Computed values

InGaSe (In fraction 0.104) (space group R3m, no. 160), chemically disordered alloy by r2SCAN+rVV10 -> mixing enthalpy 5.0 meV/atom, mixing enthalpy interaction parameter 0.108 eV per shared site, density 5.09 g/cm^3, excess volume relative to Vegard's law 0.1 %
CaAgCl3 (space group C2/m) by r2SCAN+rVV10 shifted to the HSE06 gap -> refractive index at 589 nm normal to the ab plane 1.78, RI at 589 nm (along a) 1.81, refractive index at 589 nm for light polarized along b 1.81
Bi2S2Se (space group R3m, no. 160) by r2SCAN+D3(BJ) -> directional harmonic mean hole mass ⟨1/mh*⟩⁻¹ 0.475 m0
Rb2VO(P2O7) (space group Pnma) by r2SCAN+U -> energy above the ground-state hull 7 meV/atom, density 3.19 g/cm^3
BaZrV2O8 (space group C2/m) by DFT-r2SCAN -> heat of formation -3.08 eV per atom
CaIr2GeSi (space group I4mm, no. 107) by DFT-r2SCAN -> resistivity–mean free path product along the worst axis 21.3 ×10⁻¹⁶ Ω m²
Re2MoS5Se (space group Cm) by r2SCAN+D3(BJ) -> mean atomic volume 18.3 Å³ per atom
Li2ScIrO6 (space group P2_1/c, no. 14) by DFT-r2SCAN -> D(EF) 0.24 per eV per atom
NaMnF3 (sodium manganese trifluoride) (space group R3c, no. 161) by DFT-HSE06 -> largest unsigned sphere-projected magnetic moment among manganese sites 4.25 Bohr magnetons
YSc2MgAu4 (space group R-3m, no. 166) by DFT-r2SCAN -> mean Bader basin volume V_Bader of Y 15.1 Å^3, mean Bader basin volume V_Bader of Sc 11.2 Å^3, mean Bader basin volume V_Bader of Mg 5.9 Å^3, mean Bader basin volume V_Bader of Au 29.1 Å^3
Ti3NbC2N2 (space group Cmmm, no. 65) by GFN1-xTB (tight binding) (remark: without LO-TO splitting) -> top zone-centre optical mode 646 cm-1
CaCTeO5 (space group Pbca), (010) surface, ending in O over Te, from the bulk band edges by DFT-HSE06 -> E_vac − E_CBM 2.42 eV
Mg2Ga2Se3Te2 (space group P-3m1, no. 164) by rev-vdW-DF2 -> minimum optical phonon frequency ω_min at the Γ point (imaginary modes negative) 28.06 cm-1, κl,avg (300 K) 2.884 W/(m K), κ_lat ⊥ c at room temperature 3.987 W/(m K), c-axis phonon thermal conductivity κph at room temperature 0.677 W/(m K), average lattice thermal conductivity of the isotopically pure crystal at room temperature 2.942 W/(m K)
NaCa3GeSe3 (space group P-42m, no. 111) by DFT-HSE06 -> calculated direct gap Eg^dir 0.67 eV, calculated band gap in the presence of spin-orbit coupling 0.09 eV
RbScSnBr6 (space group P312, no. 149) by r2SCAN+rVV10 -> electron DOS effective mass 25 m0, conduction band effective density of states Nc at room temperature 3.2e+21 per cm³, ΔE to next CB 0.00 eV, hole eff. mass 6.5 m0, DOS effective mass m*_DOS (holes) 6.8 m0, effective density of states at the valence band edge at room temperature 4.5e+20 per cm³
CsAgPu2S4 (space group Cmcm) by r2SCAN+rVV10 -> energy above the ground-state hull 21 meV/atom, cohesion energy 4.64 eV per atom, density 6.78 g/cm^3, formation enthalpy with spin-orbit coupling -1.656 eV per atom